Li4TaNb3O12 in R3, Cr on Li's site, site 3a at 0 0 0.5 by r2SCAN with HSE06 band edges (remark: further charges may be stable) → zero-phonon energy for electron capture at a centre of charge +3 3.16 eV, reorganization energy for electron capture by the q = +3 defect 0.96 eV, mean phonon energy ħω for electron capture at q = +3 76 meV, lower bound on the Huang–Rhys factor S for electron capture in charge state +3 12.5, classical barrier for electron capture by multiphonon emission at a center of charge +3 1.27 eV, emission peak energy for radiative electron capture in charge state +3 2.20 eV
ZnSnSb2 in I-42d, Sb on Sn's site by r2SCAN+rVV10 with HSE06 band edges → zero-phonon line for hole capture in charge state 0 0.38 eV, Franck–Condon shift for hole capture at charge 0 0.06 eV, free-to-bound emission peak (radiative hole capture, initial q = 0) 0.33 eV, PL band width W(300 K) for hole capture by the 0 state 0.13 eV
monoclinic AuAsO4 in C2/c, monoclinic, Ge_As by r2SCAN with HSE06 band edges (remark: further charges may be stable) → zero-phonon energy for electron capture at a centre of charge 0 2.21 eV, reorganization energy for electron capture by the q = 0 defect 0.53 eV, mean phonon energy ħω for electron capture at q = 0 76 meV, lower bound on the Huang–Rhys factor S for electron capture in charge state 0 7.0, classical barrier for electron capture by multiphonon emission at a center of charge 0 1.31 eV, emission peak energy for radiative electron capture in charge state 0 1.67 eV
monoclinic Cu2Al2Te3Se in C2, monoclinic, H_i by r2SCAN+rVV10 with HSE06 band edges → zero-phonon energy for electron capture at a centre of charge +1 1.30 eV, reorganization energy for electron capture by the q = +1 defect 1.28 eV
monoclinic LaY7O12 in C2/c, monoclinic, V_O, Wyck. 8f, x/a = 0.13, y/b = 0.36, z/c = 0.03 by r2SCAN with HSE06 band edges → zero-phonon line for hole capture in charge state +1 3.03 eV, Franck–Condon shift for hole capture at charge +1 0.95 eV, average vibrational quantum for hole capture by a center of charge +1 49 meV, lower bound on the Huang–Rhys factor S for hole capture in charge state +1 19.5, classical barrier for nonradiative hole capture in charge state +1 1.15 eV, free-to-bound emission peak (radiative hole capture, initial q = +1) 2.09 eV
chalcopyrite BeSiN2 in I-42d, Be on Si's site by r2SCAN with HSE06 band edges → zero-phonon energy for electron capture at a centre of charge -1 2.57 eV, reorganization energy for electron capture by the q = -1 defect 1.12 eV, mean phonon energy ħω for electron capture at q = -1 84 meV, lower bound on the Huang–Rhys factor S for electron capture in charge state -1 13.4, classical barrier for electron capture by multiphonon emission at a center of charge -1 0.46 eV, emission peak energy for radiative electron capture in charge state -1 1.44 eV
trigonal Zn2TeSe in P3m1, trigonal, V_Se by r2SCAN+rVV10 with HSE06 band edges → zero-phonon line for hole capture in charge state +1 0.97 eV, Franck–Condon shift for hole capture at charge +1 0.97 eV, average vibrational quantum for hole capture by a center of charge +1 12 meV, lower bound on the Huang–Rhys factor S for hole capture in charge state +1 81.7, classical barrier for nonradiative hole capture in charge state +1 0.00 eV
rhombohedral CaAl2O(BO3)2 in R-3c, rhombohedral, Al_Ca by r2SCAN with HSE06 band edges → zero-phonon line for hole capture in charge state 0 5.15 eV, Franck–Condon shift for hole capture at charge 0 2.18 eV, average vibrational quantum for hole capture by a center of charge 0 61 meV, classical barrier for nonradiative hole capture in charge state 0 1.01 eV, free-to-bound emission peak (radiative hole capture, initial q = 0) 2.97 eV, PL band width W(300 K) for hole capture by the 0 state 0.94 eV